Computed values

Ba4Ir3O10 in P21/c by DFT (r2SCAN) => θCW 73 K [lab value: Curie-Weiss temperature -766 K (single crystal, along a, fit 100-350 K)]
TaTi2Zn6 in P6/mmm by DFT (r2SCAN) => θCW 73 K
Ba2IrMgO6 in Fm-3m by DFT (r2SCAN) => θCW -329 K